{"formula": "SnCo2Zr6", "sg": "Immm", "xc": "r2SCAN", "ρλ along the worst axis [×10⁻¹⁶ Ω m²]": 27.2, "spin polarization of the current [%]": 20}
{"formula": "TaPt2Cu2", "sg": "C2/m", "xc": "r2SCAN", "ρλ along the worst axis [×10⁻¹⁶ Ω m²]": 49.5}
{"formula": "LaNiCuIn2", "sg": "P4/nmm", "xc": "r2SCAN", "ρλ along the worst axis [×10⁻¹⁶ Ω m²]": 21.7}
{"formula": "GaPtLa", "sg": "Pnma", "xc": "r2SCAN", "ρλ along the worst axis [×10⁻¹⁶ Ω m²]": 27.2}
{"formula": "Zn2Au4AgSi", "sg": "R-3m", "xc": "r2SCAN", "ρλ along the worst axis [×10⁻¹⁶ Ω m²]": 12.5}
{"formula": "Ga2Co3Y", "sg": "P6/mmm", "xc": "r2SCAN", "ρλ along the worst axis [×10⁻¹⁶ Ω m²]": 34.5}
{"formula": "Au3Ag", "sg": "I4/mmm", "xc": "r2SCAN", "ρλ along the worst axis [×10⁻¹⁶ Ω m²]": 9.92}
{"formula": "SnAu2Mg", "sg": "Cmcm", "xc": "r2SCAN", "ρλ along the worst axis [×10⁻¹⁶ Ω m²]": 15.7}
{"formula": "PtNiTe3", "sg": "R-3m", "xc": "r2SCAN+rVV10", "ρλ along the worst axis [×10⁻¹⁶ Ω m²]": 52.5}
{"formula": "Mg5Ba", "sg": "P6/mmm", "xc": "r2SCAN", "ρλ along the worst axis [×10⁻¹⁶ Ω m²]": 19.5}
{"formula": "Ho", "sg": "R-3m", "xc": "r2SCAN", "ρλ along the worst axis [×10⁻¹⁶ Ω m²]": 59.6}
{"formula": "SnIn2Ca5", "sg": "I4/mcm", "xc": "r2SCAN", "ρλ along the worst axis [×10⁻¹⁶ Ω m²]": 42.9}
{"formula": "Sc3Y4", "sg": "C2/m", "xc": "r2SCAN", "ρλ along the worst axis [×10⁻¹⁶ Ω m²]": 65.1}
{"formula": "Nb3Te2", "sg": "P2_1/m", "xc": "r2SCAN", "ρλ along the worst axis [×10⁻¹⁶ Ω m²]": 42.8}
{"formula": "Au3Ag2Ba2", "sg": "Cmcm", "xc": "r2SCAN", "ρλ along the worst axis [×10⁻¹⁶ Ω m²]": 45.1}
{"formula": "Au8Mg2Y", "sg": "C2/m", "xc": "r2SCAN", "ρλ along the worst axis [×10⁻¹⁶ Ω m²]": 17.7}
{"formula": "MoW2", "sg": "P-3m1", "xc": "r2SCAN", "ρλ along the worst axis [×10⁻¹⁶ Ω m²]": 7.99}
{"formula": "In3RuLa2", "sg": "P6_3/mmc", "xc": "r2SCAN", "ρλ along the worst axis [×10⁻¹⁶ Ω m²]": 50.6}
{"formula": "NbSnTiO6", "sg": "P-31c", "xc": "r2SCAN+U", "ρλ along the worst axis [×10⁻¹⁶ Ω m²]": 35.8}
{"formula": "MnMoW2B4", "sg": "Pmm2", "xc": "r2SCAN", "ρλ along the worst axis [×10⁻¹⁶ Ω m²]": 16.4, "spin polarization of the current [%]": -17}
{"formula": "Hg7Rb2", "sg": "P-3m1", "xc": "r2SCAN", "ρλ along the worst axis [×10⁻¹⁶ Ω m²]": 29.7}
{"formula": "PdBaSb2", "sg": "Cmcm", "xc": "r2SCAN+rVV10", "ρλ along the worst axis [×10⁻¹⁶ Ω m²]": 66.8}
{"formula": "Zn2Au2Mg2Sc", "sg": "R-3m", "xc": "r2SCAN", "ρλ along the worst axis [×10⁻¹⁶ Ω m²]": 37.9}
{"formula": "Cu3Mo4Y2C3", "sg": "C2/c", "xc": "r2SCAN", "ρλ along the worst axis [×10⁻¹⁶ Ω m²]": 36.3}
{"formula": "AuNiSe2", "sg": "P6_3/mmc", "xc": "r2SCAN", "ρλ along the worst axis [×10⁻¹⁶ Ω m²]": 146}
{"formula": "Co8Ir", "sg": "I4/mmm", "xc": "r2SCAN", "ρλ along the worst axis [×10⁻¹⁶ Ω m²]": 7.61, "spin polarization of the current [%]": 32}
{"formula": "Ag3SiCl2F6", "sg": "C2/m", "xc": "r2SCAN", "ρλ along the worst axis [×10⁻¹⁶ Ω m²]": 136, "spin polarization of the current [%]": -70}
{"formula": "Pd7AgSb2", "sg": "I4/mmm", "xc": "r2SCAN", "ρλ along the worst axis [×10⁻¹⁶ Ω m²]": 17.2}
{"formula": "FeMnLaSi2", "sg": "I-4m2", "xc": "r2SCAN", "ρλ along the worst axis [×10⁻¹⁶ Ω m²]": 108}
{"formula": "Zn6HfMg", "sg": "Amm2", "xc": "r2SCAN", "ρλ along the worst axis [×10⁻¹⁶ Ω m²]": 19.8}
{"formula": "Sn2AgCa", "sg": "Cmcm", "xc": "r2SCAN", "ρλ along the worst axis [×10⁻¹⁶ Ω m²]": 65.7}
{"formula": "In3Rh2NiZr2Hf", "sg": "Amm2", "xc": "r2SCAN", "ρλ along the worst axis [×10⁻¹⁶ Ω m²]": 83.8}